Task: estimate the PBEsol+DMFT result for CoPt2Pd3 [R32].
Answer: electronic heat capacity coefficient γ 73.50 mJ/(mol K²)

Q: What does r²SCAN give for Y2FeIrSi2 [P-4m2]?
A: The energy above hull is 76 meV/atom, the cohesive energy is 5.69 eV/atom, the states at Fermi level is 0.43 per eV per atom, the unenhanced Sommerfeld coefficient is 6.12 mJ/(mol K²), the density is 7.26 g/cm³ and the formation energy with spin-orbit coupling is -0.792 eV/atom.

Task: estimate the r²SCAN result for Hf5Ga2C3 [R-3m].
Answer: energy above hull 9 meV/atom, cohesive energy 6.94 eV/atom, states at Fermi level 0.23 per eV per atom, unenhanced Sommerfeld coefficient 5.4 mJ/(mol K²), density 11.45 g/cm³ and formation energy with spin-orbit coupling -0.911 eV/atom

Task: estimate the PBEsol+DMFT result for Ca2HfVN4 [P2/m] (lattice fixed to that of Ca2HfTaN4).
Answer: electronic heat capacity coefficient γ 18.336 mJ/(mol K²)

Task: estimate the r²SCAN result for La3Pt3Ge [C2/m].
Answer: energy above hull 86 meV/atom, cohesive energy 5.83 eV/atom, states at Fermi level 0.73 per eV per atom, unenhanced Sommerfeld coefficient 11.97 mJ/(mol K²), density 10.62 g/cm³ and formation energy with spin-orbit coupling -1.135 eV/atom

Q: What does r²SCAN give for Sc3ZnIn2 [P4/mmm]?
A: The energy above hull is 7 meV/atom, the cohesive energy is 3.56 eV/atom, the states at Fermi level is 0.47 per eV per atom, the unenhanced Sommerfeld coefficient is 6.60 mJ/(mol K²) and the density is 5.67 g/cm³.

Task: estimate the r²SCAN result for amorphous Co66Si20B14 (remark: a learned potential made the glass).
Answer: vibrational entropy at 300 K 2.86 k_B per atom and zero-point energy 50.7 meV/atom

Q: What does PBEsol+DMFT give for Hf2NbSe2Te4 [P3m1]?
A: The electronic heat capacity coefficient γ is 10.674 mJ/(mol K²).

Q: What does r²SCAN give for Pt5Cu2Sn [Pbam]?
A: The energy above hull is 30 meV/atom, the cohesive energy is 5.19 eV/atom, the states at Fermi level is 0.62 per eV per atom, the unenhanced Sommerfeld coefficient is 11.68 mJ/(mol K²), the density is 16.91 g/cm³ and the formation energy with spin-orbit coupling is -0.233 eV/atom.

Q: What does r²SCAN give for MgPt2Cu [P4/mmm]?
A: The energy above hull is 0.0 meV/atom, the cohesive energy is 4.82 eV/atom, the states at Fermi level is 0.41 per eV per atom, the unenhanced Sommerfeld coefficient is 3.88 mJ/(mol K²), the density is 13.83 g/cm³ and the formation energy with spin-orbit coupling is -0.548 eV/atom.

Q: What does PBEsol+DMFT give for NiSn [Pm-3m]?
A: The electronic heat capacity coefficient γ is 3.022 mJ/(mol K²).

Task: estimate the PBEsol+DMFT result for YCoGe2 [Cmcm].
Answer: electronic heat capacity coefficient γ 4.928 mJ/(mol K²)